We ran rigid-ion Morse (force field) on Mg<sub>2</sub>SiGeO<sub>6</sub> in Cm and found that its unit-cell volume is 213.2 Å³ and its number of formula units Z is 2.
We ran DFT-PBE on Sc<sub>2</sub>Al in P6<sub>3</sub>/mmc and found that its unit cell volume (6 atoms) is 127.6 Å³ and its volume per atom is 21.26 Å³.
We ran DFT-HSE06 on AlSi<sub>3</sub>C<sub>3</sub>N in R3m and found that its unit cell volume (hexagonal axes, Z = 3) is 247.9 Å³ and its volume per atom is 10.33 Å³.
When Sr<sub>2</sub>SCl<sub>2</sub> in P-3m1 is calculated with r²SCAN+rVV10, the unit-cell volume is 140.7 Å³ and the number of atoms in the cell is 5.
When Fe<sub>2</sub>BP<sub>3</sub>O<sub>12</sub> in P6<sub>3</sub>/m is calculated with HSEsol, the unit cell volume (36 atoms) is 411.1 Å³.
When YScSe2 in Cm is calculated with MACE-MPA-0 (machine-learned potential), the cell volume V (Z = 2) is 180.6 Å³ and the volume per atom is 22.58 Å³.
We ran SevenNet-l3i5 (machine-learned potential) on AgMnSe<sub>2</sub> in R3m and found that its volume of the conventional unit cell (hexagonal axes) is 271.3 Å³ and its number of formula units Z is 3.
When ferrite (Fe) is calculated with r²SCAN0, the volume of the conventional unit cell (2 atoms) is 24.50 Å³.
We ran AM05 on ScAlN<sub>2</sub> in Pmmn and found that its volume of the conventional unit cell is 78.70 Å³ and its number of formula units Z is 2.
When L12 CuNi<sub>3</sub> is calculated with DFT-PBEsol, the unit cell volume (4 atoms) is 42.33 Å³.
When filled skutterudite CeRu4P12 is calculated with rev-vdW-DF2, the volume of the unit cell (34 atoms) is 526.0 Å³ and the volume per atom is 15.47 Å³.
We ran DFT-PBEsol on InSnI3 in C2/m and found that its unit cell volume is 779.2 Å³ and its number of formula units Z is 4.
We ran DFT-HSE06 on vacancy-ordered double perovskite Cs2HfBr6 in Fm-3m and found that its unit cell volume (36 atoms) is 1385 Å³.
We ran r²SCAN+D3(BJ) on SiCl<sub>4</sub> in I-43m and found that its volume of the conventional unit cell is 328.7 Å³ and its number of atoms in the cell is 10.
When Sr<sub>2</sub>CoIrIn<sub>4</sub> in Amm2 is calculated with DFT (LDA), the cell volume is 352.2 Å³, the number of atoms in the cell is 16 and the volume per atom is 22.01 Å³.
We ran DFT-r2SCAN on K<sub>2</sub>Be<sub>5</sub>H<sub>12</sub> in P1 and found that its unit cell volume (Z = 1) is 195.5 Å³.